First-principles data

Within r2SCAN meta-GGA, Ag (space group Fm-3m) is found to have an intrinsic resistivity at 300 K of 1.8 μΩ cm. As measured, it has a resistivity of 1.6 μΩ cm (fcc, 293 K).

Within DFT (PBEsol), CMoSTa (space group P3m1) is found to have an intrinsic resistivity at 300 K of 31.3 μΩ cm.

Within DFT (PBEsol), WNbMo2 (space group P2/m) (on the lattice of TaNbMo2) is found to have an intrinsic resistivity at 300 K of 4.7 μΩ cm.

Ni3HgBiS2 (space group R-3m) was studied in DFT (PBEsol), where its intrinsic resistivity at 300 K equals 37.0 μΩ cm.

Within DFT (PBEsol), GeMoSi (space group I4mm) is found to have an intrinsic resistivity at 300 K of 17.7 μΩ cm.

Within r2SCAN meta-GGA, Ir₃Ti (space group I4/mmm) is found to have an intrinsic resistivity at 300 K of 22.8 μΩ cm.

Ca₄Li₃N₄Rh (space group Cmmm) was studied in r2SCAN meta-GGA, where its intrinsic resistivity at 300 K equals 12.3 μΩ cm.

Within r2SCAN meta-GGA, Li (space group Fm-3m) is found to have an intrinsic resistivity at 300 K of 8.9 μΩ cm. When Li (Im-3m) is measured, the resistivity is 9.26 μΩ cm (given as conductivity).

L12 Pt₃Y was studied in DFT (PBEsol), where its intrinsic resistivity at 300 K equals 13.7 μΩ cm.

Within r2SCAN meta-GGA, BaLuTe₂ (space group R-3m) is found to have an intrinsic resistivity at 300 K of 26.6 μΩ cm.

Within DFT (PBEsol), AlCNb₂ MAX phase is found to have an intrinsic resistivity at 300 K of 16.3 μΩ cm. Measurements on AlCNb2 (P63/mmc) find a resistivity of 29 μΩ cm (300 K).

breithauptite (NiSb) (space group P6₃/mmc) was studied in DFT (PBEsol), where its intrinsic resistivity at 300 K equals 8.9 μΩ cm.